monoclinic MoNiB2 (No. 11), (010) facet, 7.6 Å thick film; DFT-PBEsol; surface energy: 3.51 J/m²
tetragonal ordered BeTe0.25S0.75 (No. 121), (110) facet; r²SCAN+rVV10; surface energy: 0.69 J/m²
tetragonal Ru2Sn3, (001) facet, top layer half a plane of Ru, then 2 Sn; DFT-r2SCAN; surface energy: 1.60 J/m²
tetragonal YNi2Si2 (No. 139), (105) facet, spin-restricted; DFT-r2SCAN; surface energy: 1.77 J/m²
trigonal Sr5Ta4O15 (No. 164), (0001) facet; DFT-r2SCAN; surface energy: 0.95 J/m²
orthorhombic Ag2SiSeTe2 (No. 36), (010) facet, 3.7 Å thick film; HISS (remark: doubtful: it includes the strain energy of another functional's geometry); surface energy: 0.18 J/m²
K4BaNb5O15 (C2/m), (40-1) surface; DFT-r2SCAN; surface energy: 1.00 J/m²
BaYCuSe3 (Cmcm), (010) surface, ending in Ba over 2 Se; r²SCAN+rVV10; surface energy: 0.82 J/m²
monoclinic Bi3SbSe3 (No. 11), (001) facet, top layer SbSe, then 2 Bi; r²SCAN+rVV10; surface energy: 0.36 J/m²
alpha-Li3AlH6, (11-20) facet, top layer half a plane of Li, then 2 H; DFT-r2SCAN; surface energy: 0.45 J/m²
AcCrGe3 (P63/mmc), (11-20) surface; DFT-r2SCAN; surface energy: 0.90 J/m²
cubic ScNi2Ga (No. 225), (110) facet, spin-restricted; DFT-r2SCAN; surface energy: 1.49 J/m²